r2SCAN+rVV10 gives TaW2Se4S2 (space group #160) a net magnetic moment of 0.57 μB/formula unit. r2SCAN predicts that the lithium niobium boride LiNbB4 (space group #191) has a net magnetic moment of 0.00 μB/formula unit. r2SCAN gives the barium iron oxide Ba4Fe4O11 (space group #1) a net magnetic moment of 0.00 μB/formula unit. r2SCAN+rVV10 predicts that Sr5Ir4As4Br2F4 (space group #139) has a net magnetic moment of 0.00 μB/formula unit. r2SCAN+U gives Ni2CoO2(BO3) ludwigite a net magnetic moment of 2.00 μB/formula unit. r2SCAN gives intermetallic MnFe3 (space group #221) a net magnetic moment of 12.14 μB/formula unit. r2SCAN gives intermetallic Li2NiPb (space group #216) a net magnetic moment of 0.00 μB/formula unit. PBE+U predicts that Rb2V2Ga2O7 (space group Imm2) has a net magnetic moment of 0.00 μB/formula unit. r2SCAN gives Mn7Se8 (space group P-4m2) (remark: the magnetic order is undecided) a net magnetic moment of 3.01 μB/formula unit. r2SCAN predicts that intermetallic Hf4Mn2Fe3Co3 (space group #12) (remark: another spin order may be lower) has a net magnetic moment of 12.81 μB/formula unit. r2SCAN gives the actinium platinum germanide Ac2PtGe (space group #38) a net magnetic moment of 0.00 μB/formula unit. r2SCAN+rVV10 predicts that the palladium tin selenide PdSnSe2 (space group #31) has a net magnetic moment of 0.00 μB/formula unit. LDA gives intermetallic MnIr3 (space group #221) (remark: other calculations of this phase find no net moment) a net magnetic moment of 1.78 μB/formula unit. r2SCAN+rVV10 predicts that the cobalt ruthenium molybdenum oxide CoRuMoO6 (space group #102) has a net magnetic moment of 1.00 μB/formula unit. r2SCAN+U gives α-V2O5 a net magnetic moment of 0.00 μB/formula unit. r2SCAN+rVV10 gives the potassium sodium niobium telluride KNaNb2Te4 (space group #11) a net magnetic moment of 0.00 μB/formula unit. r2SCAN+rVV10 predicts that VO2(OH)·H2O (space group Pc) has a net magnetic moment of 0.00 μB/formula unit. r2SCAN predicts that the promethium zirconium oxide Pm2Zr2O7 (space group #4) (remark: 4f moments left out) has a net magnetic moment of 0.00 μB/formula unit. r2SCAN gives intermetallic ScIn (space group #123) (remark: the magnetic order is undecided) a net magnetic moment of 0.00 μB/formula unit. r2SCAN predicts that trirutile WV2O6 (remark: other calculations of this phase find no net moment) has a net magnetic moment of 4.00 μB/formula unit. r2SCAN+rVV10 predicts that Ba6P3O (space group #36) has a net magnetic moment of 0.9 μB/formula unit. r2SCAN predicts that Y5HfN4 (space group C2/m) has a net magnetic moment of 0.00 μB/formula unit. r2SCAN predicts that Be24C9N4 (space group #139) has a net magnetic moment of 0.00 μB/formula unit. r2SCAN+U predicts that LiCa3Fe12Ti16O48 (space group #42) (remark: the magnetic order is undecided) has a net magnetic moment of 23.00 μB/formula unit.